Task: estimate the r2SCAN result for calcium lanthanum cerium nitride (Ca$_{3}$La$_{7}$Ce$_{3}$N$_{13}$) (R3, #146) (temperature: 300).
Answer: lattice thermal conductivity along c at 300 K by the Boltzmann equation in r2SCAN 2.07 W/(m K)

Task: estimate the r2SCAN result for calcium lanthanum silver fluoride (Ca$_{2}$LaAgF$_{8}$) (P4/mmm, #123) (temperature: 300).
Answer: lattice thermal conductivity along c at 300 K by the Boltzmann equation in r2SCAN 2.80 W/(m K)

Q: What does r2SCAN give for lanthanum neodymium aluminum oxide (LaNdAl$_{2}$O$_{6}$) (R32, #155) (temperature: 300)?
A: The lattice thermal conductivity along c at 300 K by the Boltzmann equation in r2SCAN is 8.43 W/(m K).

Q: What does r2SCAN give for barium vanadium selenide (Ba$_{3}$V$_{2}$Se$_{8}$) (I$\bar{4}$3d, #220) (temperature: 300)?
A: The lattice thermal conductivity along c at 300 K by the Boltzmann equation in r2SCAN is 0.36 W/(m K).